Simulation summary

Q: What does LDA give for Si4C3Ge (space group P3m1)?
A: The cell volume V is 101.1 Å³ and the number of atoms in the cell is 8.